DFT results

Calculations on Ni2 O4 Pt1 [P222_1, orthorhombic] with a test of r²SCAN+U's magnetic order (no splitting calculated) (remark: not an altermagnet) yield a mean altermagnetic splitting in HSE06 of 0.000 eV.

Calculations on Ca on Al's site next to Mg on Al's site in alpha-Al2O3 [R-3c] with HSE06 hybrid DFT yield a transition level above valence band (0/-1) of 1.28 eV, a transition level below conduction band (0/-1) of 6.83 eV, a transition level above valence band (-1/-2) of 1.79 eV and a transition level below conduction band (-1/-2) of 6.32 eV.

Calculations on Ag1 Cl1 O2 Sr2 [R-3m, rhombohedral] with r2SCAN meta-GGA yield a formation energy of -2.31 eV per atom.

With HISS, we obtain for In2Al2NP3 [Pmm2] (+3% uniaxial strain along [010], other dimensions held) a calculated smallest direct gap of 1.138 eV, an energy relative to the unstrained cell of 10.07 meV/atom and a uniaxial stress, positive in tension of 5.342 GPa.

Calculations on Ag1 Ge1 O5 Sb1 [C2/c, monoclinic] with r2SCAN meta-GGA yield a rms displacement at 298 K (Ag, a) of 0.130 Å, a rms displacement at 298 K (Ag, b) of 0.079 Å, a rms displacement at 298 K (Ag, c) of 0.204 Å, a rms displacement at 298 K (Ge, a) of 0.066 Å, a rms displacement at 298 K (Ge, b) of 0.061 Å and a rms displacement at 298 K (Ge, c) of 0.073 Å.

Calculations on Am1 O1 Sb1 Zn1 [P4/nmm, tetragonal] with r2SCAN meta-GGA yield a permittivity at 633 nm (ε1) of 10 and a permittivity at 633 nm (ε2) of 4.3.

Calculations on Zn2GeSiAs4 [I-4] with DFT (PBEsol) yield a lowest optical phonon at the zone centre (negative if imaginary) of 69.25 cm⁻¹.

With r2SCAN meta-GGA, we obtain for F9 Hg2 K3 Zn1 [P-3m1, trigonal] a volume of 16.5 Å³ per atom.

Calculations on Ba3 Pt2 [R-3c, rhombohedral] with r2SCAN meta-GGA yield a resistivity times mean free path along worst axis of 50.9 ×10⁻¹⁶ Ω m² and a spin polarisation of current of -25 %.

With revPBE, we obtain for scheelite-type KIO4 a static dielectric constant of 7.6. In the lab, it shows a static permittivity of 5.09 (scheelite structure, polycrystal, 298 K).

Calculations on RbTlMn2Br6 [C2/c] with r²SCAN+U+rVV10 yield an energy above hull of 87 meV/atom, a density of 4.28 g/cm³ and a formation energy with spin-orbit coupling of -1.265 eV/atom.

Calculations on Bi1 Ga2 In6 [C2/m, monoclinic] with r2SCAN meta-GGA yield a unscreened plasma energy of free electrons of 6.34 eV, a least unscreened plasma energy over polarisations of 5.75 eV, a lowest plasmon of 11.41 eV, a plasmonic quality −ε1/ε2 at 633 nm of 1.3, a sunlight absorbed by an opaque piece of 16 % and a daylight through a 10 nm film of 11 %.

Calculations on Cr1 Cs1 I6 V1 [P312, trigonal] with r²SCAN+U+rVV10 yield an energy above hull of 66 meV/atom, a density of 4.27 g/cm³ and a formation energy with spin-orbit coupling of -0.844 eV/atom.

With r2SCAN meta-GGA, we obtain for Nd2 O4 Sr1 [Pnma, orthorhombic] a density of 6.56 g/cm³ and an energy above competing phases of 26 meV/atom.

With r²SCAN+rVV10, we obtain for PbSe(100) covered by TaN(11-20) (P-62m) a shortest distance across of 2.61 Å.

Calculations on C1 N3 V6 [R3, rhombohedral] with r2SCAN meta-GGA yield a reflectance (450 nm) of 56 %, a reflectance (550 nm) of 56 %, a reflectance (633 nm) of 60 % and a reflectance (650 nm) of 61 %.

With r2SCAN meta-GGA, we obtain for Cu1 Mn1 S4 Sn1 [Imma, orthorhombic] a vibrational free energy (50 K) of 37 meV/atom, a vibrational free energy (100 K) of 34 meV/atom, a vibrational free energy (200 K) of 18 meV/atom, a vibrational free energy (298 K) of -8 meV/atom, a vibrational free energy (600 K) of -130 meV/atom and a vibrational free energy (1000 K) of -351 meV/atom.

Calculations on Ir1 P2 Ru1 Y1 [I-4m2, tetragonal] with r2SCAN meta-GGA yield a field gradient Vzz (Y) of -2.72 ×10²¹ V/m², a field gradient's asymmetry (Y) of 0.00 and a field gradient's asymmetry (Ru) of 0.00.

With r²SCAN+rVV10, we obtain for La1 Po2 Rb1 [R-3m, rhombohedral] an energy above hull of 0.0 meV/atom, a cohesive energy of 3.97 eV/atom, a density of 6.22 g/cm³ and a formation energy with spin-orbit coupling of -1.390 eV/atom.

Calculations on Li8 O6 Pu1 [R-3, rhombohedral] with r2SCAN meta-GGA yield a volume of 9.6 Å³ per atom.

With AM05, we obtain for B1 Ga3 N3 P1 [P3m1, trigonal] a calculated widest gap near the Fermi level of 0.468 eV and a calculated gap between filled and empty levels of 0.468 eV.

With DFT-LDA, we obtain for Ge1 Re1 Ta1 [P-62m, hexagonal] a density of states within about 0.2 eV of the Fermi level of 0.543 states/eV per atom.

Calculations on the B-Al pair (B_Si–Al_Si) in 3C-SiC with HSE06 hybrid DFT yield a binding energy (positive if they attract) (Al_Si(-1) + B_Si(0) → Al_Si–B_Si(-1)) of 0.14 eV and a binding energy (positive if they attract) (Al_Si(-1) + B_Si(-1) → Al_Si–B_Si(-2)) of -0.48 eV.

Calculations on Ag4GaAl3 [C2/m] with r2SCAN meta-GGA yield an elastic constant (C44) of 3.6 GPa, an elastic constant (C55) of 24.7 GPa, an elastic constant (C66) of 29.5 GPa, an elastic constant (C15) of 13.6 GPa, an elastic constant (C25) of -16.9 GPa and an elastic constant (C35) of 9.0 GPa.